{"compound": "cesium hexafluoroscandate", "space_group": "P21/c", "method": "r2SCAN shifted to the HSE06 gap", "refractive index at long wavelengths": 1.50, "electronic permittivity": 2.24, "refractive index at 589 nm": 1.51, "birefringence at long wavelengths": 0.001, "birefringence at 589 nm": 0.001, "Abbe number": 79}
{"compound": "nickel gallium germanide (Ni8GaGe2)", "space_group": "Immm", "method": "r²SCAN", "elastic constant (C11) [GPa]": 281, "elastic constant (C12) [GPa]": 171, "elastic constant (C13) [GPa]": 154, "elastic constant (C22) [GPa]": 232, "elastic constant (C23) [GPa]": 155, "elastic constant (C33) [GPa]": 241}
{"compound": "cadmium mercury telluride (Cd2Hg5Te7)", "space_group": "I-4m2", "system": "substitutional zinc impurity at the mercury site (Zn_Hg) (site 1 of 3), substituted fraction x = 1/10", "method": "r²SCAN", "lattice constant a [Å]": 4.626, "lattice constant c [Å]": 45.64, "mean distance from the doped site to its 4 nearest neighbours [Å]": 2.671, "change in volume per atom [%]": -1.605}
{"compound": "Hg2Zn4S3Se3", "space_group": "P3m1", "system": "-2% uniaxial strain along [0001]", "method": "Stillinger-Weber (force field)", "lowest optical phonon at the zone centre (negative if imaginary) [cm⁻¹]": 32.20}
{"compound": "barium copper nickel fluoride (Ba2Cu2NiF12)", "space_group": "P-1", "method": "r2SCAN+U", "nearest neighbours (Cu–F) [Å]": 1.86, "nearest neighbours (Ni–F) [Å]": 1.92, "nearest neighbours (Ba–F) [Å]": 2.67}
{"compound": "bilayer 1T′-MoTe2", "method": "r2SCAN+rVV10", "remark": "this method failed a lab check: work of separation", "work of separation [J/m²]": 0.33}
{"compound": "Sc8Fe2Pd intermetallic", "space_group": "C2/m", "method": "r²SCAN", "states at the Fermi level [per eV per atom]": 0.68}
{"compound": "potassium platinum hydride (K3PtH5)", "space_group": "P4/mbm", "method": "r²SCAN", "electronic permittivity": 3.01, "ionic permittivity": 5.14, "refractive index": 1.73, "birefringence": 0.038, "reflectance below the gap": 0.072, "electronic polarisability [Å³ per formula unit]": 14.8}
{"compound": "ScNbPd2Sn2 intermetallic", "space_group": "Pmn21", "system": "600 K", "method": "r²SCAN", "frequency below which heat is carried in 100 nm grains (50%) [cm-1]": 65, "frequency below which heat is carried in 100 nm grains (90%) [cm-1]": 113}
{"compound": "potassium lanthanum oxide (KLaO2)", "space_group": "R-3m", "method": "r²SCAN", "highest phonon frequency [cm-1]": 490, "highest longitudinal phonon frequency at gamma [cm-1]": 490, "mean phonon frequency [cm-1]": 215, "Debye temperature of the mean phonon frequency [K]": 412, "widest phonon gap [cm-1]": 0, "zero point energy [meV/atom]": 40.0}
{"compound": "F2NaO2V", "space_group": "P21", "method": "GGA-PBEsol", "calculated widest gap near the Fermi level [eV]": 2.314, "calculated gap between filled and empty levels [eV]": 2.314}
{"compound": "NbFeRhPt intermetallic", "space_group": "Pmmm", "method": "r2SCAN + SOC", "orbital moments (spins along b, Nb) [μB]": -0.014, "orbital moments (spins along b, Fe) [μB]": 0.054}
{"compound": "zirconium tantalum arsenide (ZrTaAs)", "space_group": "I4/mmm", "method": "r²SCAN", "unscreened plasma energy of free electrons [eV]": 4.36, "least unscreened plasma energy over polarisations [eV]": 3.56, "lowest plasmon [eV]": 19.84, "sunlight absorbed by an opaque piece [%]": 42, "daylight through a 10 nm film [%]": 19, "width of hyperbolic range [eV]": 0.00}
{"compound": "HfCrFeAl intermetallic", "space_group": "F-43m", "method": "r²SCAN", "bulk modulus [GPa]": 131}
{"compound": "A15 trichromium silicide", "system": "biaxially strained by -3.6% in the (001) plane", "method": "PET-OMat-S (machine-learned potential)", "remark": "without LO-TO splitting", "highest zone-center phonon frequency [cm⁻¹]": 483}
{"compound": "cesium silver tin telluride (Cs2Ag2SnTe4)", "space_group": "Fmm2", "method": "HSE06", "calculated least direct gap [eV]": 1.25, "calculated band gap with spin-orbit coupling [eV]": 1.12, "calculated least direct gap with spin-orbit coupling [eV]": 1.26}